Simulation summary

Compound & Symmetry & System & Functional & Remark & Result \\
\hline
SrCa$_{3}$Sn$_{2}$ & Pmc2$_{1}$ & electrons & HSE06 + SOC & - & Seebeck coefficient at 900 K and a carrier concentration of 1e+18 cm⁻³ -204 uV/K; Seebeck coefficient at 900 K and a carrier concentration of 1e+19 cm⁻³ -398 uV/K; Seebeck coefficient at 900 K and a carrier concentration of 1e+20 cm⁻³ -256 uV/K; Seebeck coefficient at 900 K and a carrier concentration of 1e+21 cm⁻³ -110 uV/K \\
YRu$_{2}$Ga$_{2}$ & I4/mmm & - & r²SCAN & - & Y 4d orbital occupancy per atom 1.9; occupied Y 4d band centre relative to E$_{F}$ -2.48 eV; Ru 4d orbital occupancy per atom 7.4; occupied Ru 4d band centre relative to E$_{F}$ -2.26 eV; Ga 4s orbital occupancy per atom 1.1; occupied Ga 4s band centre relative to E$_{F}$ -7.04 eV \\
YSnF$_{7}$ & P2$_{1}$/c & electrons & r²SCAN + SOC & - & Seebeck coefficient at 300 K and a carrier concentration of 1e+18 cm⁻³ -464 uV/K; Seebeck coefficient at 300 K and a carrier concentration of 1e+19 cm⁻³ -269 uV/K; Seebeck coefficient at 300 K and a carrier concentration of 1e+20 cm⁻³ -104 uV/K \\
thulium trihydride (TmH$_{3}$) & P$\bar{3}$c1 & electrons & r²SCAN + SOC & The undoped crystal's own electrons and holes change the coefficient by 10 μV/K or more up to 10¹⁹ per cm³ at 300 K, up to 10²⁰ at 600 K and up to 10²⁰ at 900 K, and the second set's often at heavier doping and lower temperature too. Those values, of which some even have their sign reversed, hang on the gap, and on giving electrons and holes the same relaxation time. r2SCAN can close a real gap. In the DFT code and without spin-orbit coupling, HSE06 gives these bands a gap of 0.12 eV & Seebeck coefficient at 600 K and a carrier concentration of 1e+18 cm⁻³ 6 uV/K; Seebeck coefficient at 600 K and a carrier concentration of 1e+19 cm⁻³ -5 uV/K; Seebeck coefficient at 600 K and a carrier concentration of 1e+20 cm⁻³ -72 uV/K \\
Be$_{2}$TeSe & I$\bar{4}$2d & $\mathrm{F_{Se}}$ & HSE06 & further charges may be stable & E(1+/1−) - E$_{VBM}$ 2.20 eV; E$_{CBM}$ - E(1+/1−) 0.76 eV \\
Pd$_{5}$Sb & Cmmm & - & r²SCAN & - & color coordinate L* 82; a* coordinate in CIELAB color space 1; yellowness (b*) 2; CIE 1976 a,b chroma 2 \\
CuHg$_{2}$GaSe$_{4}$ & I$\bar{4}$2m & - & r²SCAN+rVV10 & - & elastic tensor component C$_{11}$ 74.0 GPa; elastic tensor component C$_{12}$ 51.0 GPa; elastic tensor component C$_{13}$ 54.2 GPa; elastic tensor component C$_{33}$ 81.3 GPa; elastic tensor component C$_{44}$ 24.2 GPa; elastic tensor component C$_{66}$ 29.0 GPa \\
Y$_{4}$CuZn$_{2}$Al & R$\bar{3}$m & - & r²SCAN & - & absolute value of eQV_zz/h at the zinc nucleus 0.153 MHz; highest zero-field quadrupole resonance frequency of the Zn nuclei 0.046 MHz; main component V$_{zz}$ of the EFG tensor at Al -0.41 ×10²¹ V/m²; η of the EFG at Al 0.00; absolute value of eQV_zz/h at the aluminum nucleus 1.46 MHz; highest zero-field quadrupole resonance frequency of the Al nuclei 0.437 MHz \\
MgNiSi & I4/mmm & - & r²SCAN & - & Im ε$_{inter}$ at ħω = 0.5 eV 32; Im ε$_{inter}$ at ħω = 0.75 eV 21; Im ε$_{inter}$ at ħω = 1 eV 14; Im ε$_{inter}$ at ħω = 1.25 eV 15; Im ε$_{inter}$ at ħω = 1.5 eV 17; Im ε$_{inter}$ at ħω = 2 eV 9.7 \\
Ta$_{2}$NbSe$_{4}$ & C2/m & - & r²SCAN & - & incompressibility 94 GPa \\
calcium scandate (CaSc$_{2}$O$_{4}$) & Cmcm & - & r²SCAN & - & upper limit of the phonon spectrum 714 1/cm; frequency of the highest longitudinal optical (LO) mode at the Γ point 714 1/cm; average phonon frequency ⟨ω⟩ 350 1/cm; Debye temperature from the first moment of the phonon density of states 672 K; maximum phonon gap 0 1/cm; zero-point vibrational energy 65.1 meV/atom \\
β-silicon nitride & - & ($\mathrm{O_{N}}$ + $\mathrm{Ge_{Si}}$) complex & PBE0 & - & binding energy of the complex (($\mathrm{Ge_{Si}}$-$\mathrm{O_{N}}$) (q = +1) from $\mathrm{Ge_{Si}}$ (q = 0) + $\mathrm{O_{N}}$ (q = +1), isolated defects minus complex) 0.06 eV \\